## ZnBa₂Sb (space group Fm3̄m, #225)
DFT (r2SCAN) results
density: 5.32 g/cm³
energy above competing phases: 200 meV/atom
cohesive energy: 2.74 eV/atom
states at Fermi level: 1.00 per eV per atom

## NiGe, thin (100)-oriented layer, film thickness ~8 Å
DFT (LDA) results
density of states within about 0.2 eV of the Fermi level: 0.559 states/eV per atom